Simulation summary

| Crystal | Space group | System | Functional | Result |
|---|---|---|---|---|
| hexagonal Bi2CoTi6 | P-62m | - | DFT-r2SCAN | energy above hull 35 meV/atom; cohesive energy 4.38 eV/atom; states at Fermi level 0.54 per eV per atom; unenhanced Sommerfeld coefficient 11.43 mJ/(mol K²); density 7.69 g/cm³; formation energy with spin-orbit coupling -0.202 eV/atom |
| tetragonal ordered AuIn0.5Ga0.5Se2 | I-4 | - | r2SCAN+rVV10 | energy above hull 114 meV/atom; cohesive energy 3.36 eV/atom; states at Fermi level 0.007 per eV per atom; unenhanced Sommerfeld coefficient 0.064 mJ/(mol K²); density 7.24 g/cm³; formation energy with spin-orbit coupling -0.331 eV/atom |
| orthorhombic Co2YLa(010) surface | Amm2 | thickness t = 4.0 Å | PBEsol+DMFT | electronic heat capacity coefficient γ 59.60 mJ/(mol K²) |
| hexagonal Al5Sr5Si | P-6m2 | - | DFT-r2SCAN | energy above hull 33 meV/atom; cohesive energy 3.18 eV/atom; states at Fermi level 0.36 per eV per atom; unenhanced Sommerfeld coefficient 9.5 mJ/(mol K²); density 3.25 g/cm³ |
| monoclinic Ni3TiP4O16 | Pm | - | r2SCAN+U | energy above hull 96 meV/atom; states at Fermi level 0.09 per eV per atom; unenhanced Sommerfeld coefficient 4.8 mJ/(mol K²); density 3.81 g/cm³ |
| trigonal Pt2MgLaP2 | P-3m1 | - | DFT-r2SCAN | energy above hull 45 meV/atom; cohesive energy 5.12 eV/atom; states at Fermi level 0.20 per eV per atom; unenhanced Sommerfeld coefficient 2.88 mJ/(mol K²); density 9.03 g/cm³; formation energy with spin-orbit coupling -1.141 eV/atom |
| tetragonal ordered Al0.5In0.5N | P-4m2 | - | DFT-PBEsol | mean linear thermal expansion coefficient at 300 K 3.602 10⁻⁶/K; mean Grüneisen parameter at 300 K 0.786; heat capacity at constant pressure at 300 K 35.30 J/(mol K); entropy at 298.15 K 32.86 J/(mol K) |
| NiGaS2 | I212121 | - | DFT-r2SCAN | vibrational entropy (50 K) 11.2 J/(mol K); vibrational entropy (100 K) 35.6 J/(mol K); vibrational entropy (200 K) 80.4 J/(mol K); vibrational entropy (298 K) 114.0 J/(mol K); vibrational entropy (600 K) 179.6 J/(mol K); vibrational entropy (1000 K) 229.6 J/(mol K) |